{"compound": "CsRbZrF6", "space_group": "P-3m1", "method": "GGA-PBEsol", "volume of the unit cell (Z = 2) [Å³]": 329.5}
{"compound": "PtRh2Te2", "space_group": "Ibam", "method": "r²SCAN", "unit-cell volume [Å³]": 376.2, "number of atoms in the cell": 20, "volume per atom [Å³]": 18.81}
{"compound": "ordered Ta0.75Nb0.25C", "space_group": "C2/c, no. 15", "method": "MACE-MPA-0 (machine-learned potential)", "cell volume V (32 atoms) [Å³]": 360.1}
{"compound": "Nb4W5", "space_group": "C2/m", "method": "r²SCAN", "volume of the conventional unit cell (Z = 2) [Å³]": 301.2}
{"compound": "awaruite (FeNi3)", "method": "EAM (force field)", "unit-cell volume (Z = 1) [Å³]": 41.47}
{"compound": "CaCu2Sn2", "space_group": "C2/m, no. 12", "method": "HSE", "unit cell volume [Å³]": 214.5, "number of atoms in the cell": 10}
{"compound": "Ag2Se2SnTe", "space_group": "Cmc2_1, no. 36", "method": "GGA-PBEsol", "cell volume V (24 atoms) [Å³]": 688.2}
{"compound": "Ge5Sb3", "space_group": "Pm-3m, no. 221", "method": "MACE-MPA-0 (machine-learned potential)", "volume of the unit cell [Å³]": 188.3, "number of formula units Z": 1}
{"compound": "O2V", "space_group": "Pa-3, no. 205", "method": "GGA-PBEsol", "unit cell volume [Å³]": 106.7, "number of atoms in the cell": 12}
{"compound": "C6Nb5Ta2Ti", "space_group": "Amm2, no. 38", "method": "HSE", "cell volume (Z = 2) [Å³]": 341.7}
{"compound": "MnFe3", "space_group": "P4/mmm", "method": "PET-OMat-S (machine-learned potential)", "unit cell volume [Å³]": 44.81, "number of formula units Z": 1}
{"compound": "CaGeS4Sr", "space_group": "Fdd2, no. 43", "method": "GGA-PBEsol", "unit-cell volume (Z = 8) [Å³]": 1437}
{"compound": "Ca3In3PdSn2", "space_group": "P-62m, no. 189", "method": "r²SCAN", "volume of the unit cell (Z = 1) [Å³]": 228.0}
{"compound": "Al5CuTi2", "space_group": "Cmmm, no. 65", "method": "GGA-PBEsol", "conventional cell volume [Å³]": 236.2, "number of atoms in the cell": 16}
{"compound": "Br6Ca2Cd", "space_group": "C2/m, no. 12", "method": "HSE06+D3(BJ)", "unit cell volume (18 atoms) [Å³]": 540.2}
{"compound": "Ta2NbAsSb2", "space_group": "Amm2", "method": "PET-OMAD-S (machine-learned potential)", "volume of the conventional unit cell (Z = 2) [Å³]": 233.7}
{"compound": "Mo3Ti", "space_group": "Fm-3m, no. 225", "method": "PET-OMAD-S (machine-learned potential)", "volume of the unit cell (Z = 4) [Å³]": 243.3}
{"compound": "GaGeMg4Pt2", "space_group": "P-6m2, no. 187", "method": "mBEEF", "volume of the conventional unit cell (Z = 1) [Å³]": 139.0}
{"compound": "ordered AuI0.75Cl0.25", "space_group": "Cmm2, no. 35", "method": "rev-vdW-DF2", "conventional cell volume (16 atoms) [Å³]": 487.2}
{"compound": "Eu4Pt", "space_group": "P2/m, no. 10", "method": "HSE", "unit-cell volume (Z = 1) [Å³]": 216.1}
{"compound": "TaAu4", "space_group": "I4/m", "method": "PET-MAD-S 1.6 (machine-learned potential)", "volume of the unit cell (10 atoms) [Å³]": 172.7, "volume per atom [Å³]": 17.27}
{"compound": "CsNa2SSe3Ta", "space_group": "Cm, no. 8", "method": "GGA-PBEsol", "cell volume [Å³]": 499.0, "number of atoms in the cell": 16}
{"compound": "RbSrCl2Br", "space_group": "P4/mbm", "method": "PET-MAD-S 1.6 (machine-learned potential)", "volume of the conventional unit cell (Z = 2) [Å³]": 356.3}
{"compound": "AsKLiNa", "space_group": "R3m, no. 160", "method": "GGA-PBEsol", "volume of the conventional unit cell (hexagonal axes, Z = 3) [Å³]": 309.0, "volume per atom [Å³]": 25.75}
{"compound": "Ni4RhW", "space_group": "F-43m, no. 216", "method": "r²SCAN", "volume of the unit cell (Z = 4) [Å³]": 278.5}
{"compound": "CuGaS2", "space_group": "R-3m, no. 166", "method": "GGA-PBEsol", "unit cell volume (hexagonal axes) [Å³]": 182.5, "number of formula units Z": 3}
{"compound": "Al4Mo2Sc", "space_group": "I4/mmm, no. 139", "method": "r²SCAN", "unit cell volume (Z = 2) [Å³]": 230.7}
{"compound": "In4Nb3O6", "space_group": "P-6m2, no. 187", "method": "r2SCAN+rVV10", "unit-cell volume (13 atoms) [Å³]": 186.2}
{"compound": "Al3Cr2Hf3", "space_group": "P6_3/mcm, no. 193", "method": "MACE-MPA-0 (machine-learned potential)", "unit cell volume [Å³]": 270.5, "number of atoms in the cell": 16}
{"compound": "AgAs4CdRb", "space_group": "I-4m2, no. 119", "method": "r2SCAN+rVV10", "volume of the unit cell [Å³]": 384.0, "number of formula units Z": 2, "volume per atom [Å³]": 27.43}
{"compound": "SnGe", "space_group": "R3m", "method": "GGA-PBEsol", "unit cell volume (hexagonal axes, 24 atoms) [Å³]": 689.2}
{"compound": "Mo2Nb2W", "space_group": "I4/mmm, no. 139", "method": "GGA-PBEsol", "unit-cell volume (10 atoms) [Å³]": 161.9}